Calculated properties

| formula | system | method | lowest barrier to long-range interstitial Cu migration from a machine-learned interatomic potential [eV] |
|---|---|---|---|
| corundum-type cobalt(III) oxide | ion: Cu, by: interstitial, directions: 1 | a learned potential (on structures that it relaxed and DFT didn't) | 3.03 |